r2SCAN predicts that Hf2SeBr5 (Amm2) has an ωp,max/ωp,mid (r2SCAN) of 11.6.